orthorhombic LaMn<sub>5</sub>Ge<sub>3</sub> (lanthanum manganese germanide) in Cmcm, #63; r²SCAN; mean net atomic charge of La from Bader analysis: 1.58 e; mean net atomic charge of Mn from Bader analysis: 0.41 e; mean net atomic charge of Ge from Bader analysis: -1.21 e
cubic Ti-Nb-Mo-Al compound TiNbMoAl in F-43m, #216; r²SCAN; mean net atomic charge of Ti from Bader analysis: 1.18 e; mean net atomic charge of Nb from Bader analysis: 0.18 e; mean net atomic charge of Mo from Bader analysis: -1.12 e; mean net atomic charge of Al from Bader analysis: -0.23 e